First-principles data

MgCd2C3N6 (C2/m) by PBEsol → mean electronic relative permittivity 4.231, mean lattice thermal conductivity at 300 K 5.619 W/(m K), mean lattice thermal conductivity at 300 K with a single isotope of each element 5.654 W/(m K), long-wavelength refractive index (mean over directions) 2.057
C$_{17}$H$_{12}$ClNO$_{5}$ (No. 2) by r2SCAN+rVV10 → electron density of states mass 9.9 m_e, effective density of conduction states at 300 K 7.8e+20 per cm³, distance to the next conduction band 0.09 eV, hole mass 28 m_e, hole density of states mass 8.8 m_e, effective density of valence states at 300 K 6.5e+20 per cm³
Sc$_{3}$Co$_{2}$Ge$_{7}$ (No. 65) by r2SCAN → states at the Fermi level per eV per atom of its element (Sc 3d) 0.63, states at the Fermi level per eV per atom of its element (Co 3d) 0.84, states at the Fermi level per eV per atom of its element (Ge 4s) 0.054, states at the Fermi level per eV per atom of its element (Ge 4p) 0.25
MgCoGa$_{5}$ (No. 123) by r2SCAN → energy of formation -0.10 eV/atom